Computed values

## NbS in Cm
r²SCAN results
absorptance averaged over the solar spectrum in the opaque limit: 50 %
visible transmittance T_vis at a film thickness of 10 nm: 21 %
hyperbolic bandwidth: 0.00 eV
mean imaginary part of the interband dielectric function from 800 to 2500 nm: 21

## orthorhombic Ir4Cu4Be8H in Pmm2, NSP calculation
r²SCAN results
V/N: 9.8 Å³ per atom